Simulation summary

InMoO4 (P21/c) was studied in r2SCAN+U, where its maximum phonon wavenumber equals 809 cm^-1, its highest LO phonon frequency at Γ equals 802 cm^-1, its arithmetic mean of the phonon frequencies equals 363 cm^-1, its Debye temperature from the mean phonon frequency equals 696 K, its largest phonon band gap equals 7 cm^-1 and its phonon zero-point energy EZP equals 67.5 meV/atom.
Zr on the Ba site in BaZrO3 (R-3c) (in the growth that favours it most) was studied in r2SCAN with HSE06 band edges (remark: further charges may be stable), where its formation energy (EF = Eg/2) equals -0.83 eV.
Within GGA-PBEsol, BaMgAu2Si2 (P-3m1) is found to have a lowest ω_opt(Γ) (< 0 if imaginary) of 60.22 cm^-1, a phonon-limited basal-plane resistivity at 300 K of 31.83 μΩ-cm, an electron-phonon coupling constant λ of 0.913 and a mean free path le of conduction electrons at 300 K of 5.015 nm.
Within r²SCAN, Ba2LaNbO6 (C2/m) is found to have a shear modulus of 44.2 GPa, an E-modulus of 119 GPa, a Poisson's ratio of 0.35, a D_calc of 6.18 g/cm3, a K of 129 GPa and a universal anisotropy factor AU of 0.95.
Cs2IrBr2F4 (I4/mmm) was studied in HSE, where its calculated band gap equals 1.9 eV.
LuAuSSe (R-3m) was studied in r²SCAN, where its harmonic mean of the directional hole effective masses equals 0.937 m₀.
Within r²SCAN, BaPbLu4O8 (Amm2) (+3% biaxial strain in the (001) plane) is found to have an average electronic part of the relative permittivity of 4.511 and a mean long-wavelength refractive index of 2.124.
HfTiNbSn (P4mm) was studied in r²SCAN, where its E_form equals -0.3 eV per atom.
Within r2SCAN+rVV10, Y3GeTe2 (C2/m) is found to have an unscreened free-carrier plasma energy ħω_p of 3.67 eV, a minimum unscreened ħω_p over polarizations of 3.34 eV, a lowest plasmon energy of 1.11 eV, a width of the transparent region above the plasmon frequency of 0.22 eV, a fraction of incident sunlight absorbed by an opaque specimen of 63 % and a VLT (10 nm film) of 43 %.
Pd4Au (C2/m) was studied in r²SCAN, where its V/N equals 15 Å^3/atom.
Within r²SCAN, B1 TiC is found to have an ε2^inter(3 eV) of 18 and an ε2^inter(5 eV) of 11.
Within MACE-MPA-0 (machine-learned potential), BaSr3Zr4O12 (Amm2) is found to have an E_form of -3.4 eV per atom.
K2Th2S5 (Cmce) was studied in r2SCAN+rVV10, where its number of 3p electrons per potassium atom in filled states equals 6.0, its occupied K 3p band center relative to the valence band maximum equals -13.04 eV, its number of 6d electrons per thorium atom in filled states equals 2.2, its number of 5f electrons per thorium atom in filled states equals 0.7, its occupied Th 5f band center relative to the valence band maximum equals -1.54 eV and its number of 3p electrons per sulfur atom in filled states equals 4.7.
C24H28Nd2O26 (P-1) was studied in r2SCAN+rVV10, where its number of 5d electrons per neodymium atom in filled states equals 1.1, its occupied Nd 5d band center relative to the valence band maximum equals -5.30 eV, its number of 1s electrons per hydrogen atom in filled states equals 0.4, its occupied H 1s band center relative to the valence band maximum equals -7.98 eV, its number of 2p electrons per carbon atom in filled states equals 2.3 and its occupied C 2p band center relative to the valence band maximum equals -5.83 eV.
Ba4SrAu4 (C2/m) was studied in r²SCAN, where its main component Vzz of the EFG tensor at Sr equals 0.20 ×10²¹ V/m², its asymmetry parameter of the electric field gradient at Sr equals 0.17, its unsigned quadrupole coupling constant (QCC) of Sr equals 1.45 MHz and its frequency of the uppermost Sr NQR line equals 0.241 MHz.
Within r2SCAN+rVV10, C15H14N4O (P21) is found to have an average volume of carbon atoms by Bader partitioning of 10.6 Å^3, an average volume of hydrogen atoms by Bader partitioning of 6.4 Å^3, an average volume of oxygen atoms by Bader partitioning of 14.1 Å^3 and an average volume of nitrogen atoms by Bader partitioning of 13.2 Å^3.